We ran r²SCAN+rVV10 on Cu2MnSnTe2Se2 (space group C2) and found that its Cv (T = 50 K) is 82.4 J/(mol K), its Cv (T = 100 K) is 145.6 J/(mol K), its Cv (T = 200 K) is 182.4 J/(mol K), its Cv (T = 298 K) is 192.0 J/(mol K), its Cv (T = 600 K) is 197.6 J/(mol K) and its Cv (T = 1000 K) is 199.2 J/(mol K).
When H2O (space group Cmc21) is calculated with r²SCAN+rVV10, the Cv (T = 50 K) is 6.9 J/(mol K), the Cv (T = 100 K) is 13.5 J/(mol K), the Cv (T = 200 K) is 22.8 J/(mol K), the Cv (T = 298 K) is 30.0 J/(mol K), the Cv (T = 600 K) is 44.7 J/(mol K) and the Cv (T = 1000 K) is 55.2 J/(mol K). Experimentally, H2O (ice, P63/mmc) has a heat capacity of 36.9 J/(mol K) (273 K).
We ran r²SCAN+U on NaBaCe2(CO3)4F (space group P63/mmc) and found that its Cv (T = 50 K) is 84 J/(mol K), its Cv (T = 100 K) is 195 J/(mol K), its Cv (T = 200 K) is 294 J/(mol K), its Cv (T = 298 K) is 346 J/(mol K), its Cv (T = 600 K) is 439 J/(mol K) and its Cv (T = 1000 K) is 485 J/(mol K).
We ran r2SCAN on CsUO3Cl (space group P21/m) and found that its Cv (T = 50 K) is 49.2 J/(mol K), its Cv (T = 100 K) is 83.4 J/(mol K), its Cv (T = 200 K) is 113.4 J/(mol K), its Cv (T = 298 K) is 126.6 J/(mol K), its Cv (T = 600 K) is 142.2 J/(mol K) and its Cv (T = 1000 K) is 146.4 J/(mol K).
When RhSnTe (space group P21/c) is calculated with r2SCAN, the Cv (T = 50 K) is 24.3 J/(mol K), the Cv (T = 100 K) is 51.9 J/(mol K), the Cv (T = 200 K) is 67.8 J/(mol K), the Cv (T = 298 K) is 71.4 J/(mol K), the Cv (T = 600 K) is 74.1 J/(mol K) and the Cv (T = 1000 K) is 74.4 J/(mol K).
When LaFeSi (space group P4/nmm) is calculated with r2SCAN, the Cv (T = 50 K) is 22.8 J/(mol K), the Cv (T = 100 K) is 45.3 J/(mol K), the Cv (T = 200 K) is 63.9 J/(mol K), the Cv (T = 298 K) is 69.3 J/(mol K), the Cv (T = 600 K) is 73.5 J/(mol K) and the Cv (T = 1000 K) is 74.4 J/(mol K).
When AgAuS2 (space group C2/m) is calculated with r²SCAN+rVV10, the Cv (T = 50 K) is 36.8 J/(mol K), the Cv (T = 100 K) is 60.0 J/(mol K), the Cv (T = 200 K) is 84.0 J/(mol K), the Cv (T = 298 K) is 92.0 J/(mol K), the Cv (T = 600 K) is 97.6 J/(mol K) and the Cv (T = 1000 K) is 99.2 J/(mol K).
When AlCrV2O6 (space group R3) is calculated with r²SCAN+U, the Cv (T = 50 K) is 8 J/(mol K), the Cv (T = 100 K) is 46 J/(mol K), the Cv (T = 200 K) is 130 J/(mol K), the Cv (T = 298 K) is 178 J/(mol K), the Cv (T = 600 K) is 228 J/(mol K) and the Cv (T = 1000 K) is 241 J/(mol K).
When BaCuV2O7 (space group Pnma) is calculated with r2SCAN, the Cv (T = 50 K) is 43 J/(mol K), the Cv (T = 100 K) is 102 J/(mol K), the Cv (T = 200 K) is 170 J/(mol K), the Cv (T = 298 K) is 206 J/(mol K), the Cv (T = 600 K) is 250 J/(mol K) and the Cv (T = 1000 K) is 265 J/(mol K).
When Th6Mg23 (space group Fm-3m) is calculated with r2SCAN, the Cv (T = 50 K) is 212 J/(mol K), the Cv (T = 100 K) is 452 J/(mol K), the Cv (T = 200 K) is 629 J/(mol K), the Cv (T = 298 K) is 679 J/(mol K), the Cv (T = 600 K) is 710 J/(mol K) and the Cv (T = 1000 K) is 719 J/(mol K).
When Pd5ZnP (space group P4/mmm) is calculated with r2SCAN, the Cv (T = 50 K) is 56.0 J/(mol K), the Cv (T = 100 K) is 115.5 J/(mol K), the Cv (T = 200 K) is 154.7 J/(mol K), the Cv (T = 298 K) is 164.5 J/(mol K), the Cv (T = 600 K) is 172.2 J/(mol K) and the Cv (T = 1000 K) is 173.6 J/(mol K).
When Am2Ge2O7 (space group Fd-3m) is calculated with r2SCAN, the Cv (T = 50 K) is 33 J/(mol K), the Cv (T = 100 K) is 82 J/(mol K), the Cv (T = 200 K) is 167 J/(mol K), the Cv (T = 298 K) is 212 J/(mol K), the Cv (T = 600 K) is 256 J/(mol K) and the Cv (T = 1000 K) is 267 J/(mol K).